formula; symmetry; case; functional; scalar surface stress ½ Tr f (positive if tensile) [N/m]
Ba2Ge; Pnma; (010) surface plane, Ba2Ge-terminated, with Ba2Ge beneath; r2SCAN meta-GGA; 0.3
SrIr2B2; Fddd; (001) surface, ending in Ir over SrB2; r2SCAN meta-GGA; 0.7
ScNiAl2; Cmcm; (001) surface, ending in Al over ScNi; r2SCAN meta-GGA; 1.5
CsCl-type ruthenium monosilicide; Pm-3m; (110) surface plane, RuSi-terminated, with RuSi beneath; r2SCAN meta-GGA; 5.2
YMgCu2; P63/mmc; (10-11) surface plane, terminated by half a layer of Mg, with Y beneath; r2SCAN meta-GGA; 1.0
Sr2SiS4; P21/m; (011) surface plane, SrS-terminated, with S beneath; r2SCAN meta-GGA; 0.2
Sc3RhGa3Ge2; P-62m; (10-10) surface, ending in Sc over Ge; r2SCAN meta-GGA; 1.4
MgAu2Ga; P63/mmc; (10-10) surface, ending in half a plane of Ga over MgAu2; r2SCAN meta-GGA; 0.5
FeGaAl; Pmmm; (010) surface plane, terminated by half a layer of Ga, with FeAl beneath; r2SCAN meta-GGA; 1.1
Hf2Al4C5; R-3m; (0001) surface plane, Al-terminated, with C beneath; r2SCAN meta-GGA; 2.5
Ag2Zn2F7; Fd-3m; (110) surface plane, terminated by half a layer of AgZn, with 2 F beneath; r2SCAN meta-GGA; 0.7
PtGaCrO6; P42nm; (110) surface plane, terminated by 3 O, with Pt2Ga2Cr2O6 beneath; r2SCAN meta-GGA; 1.7
Ni(O2)2F2; Pca21; (100) surface plane, O-terminated, with O and O beneath; r²SCAN+rVV10; 0.0
Zr6ON; R-3; (10-11) surface plane, terminated by half a layer of O, with Zr beneath; r2SCAN meta-GGA; 2.4
Cu3O2; R-3m; (0001) surface, ending in O over 3 Cu; r2SCAN meta-GGA; 0.2
Rb2HgO2; I4/mmm; (001) surface plane, Rb-terminated, with O beneath; r2SCAN meta-GGA; 0.7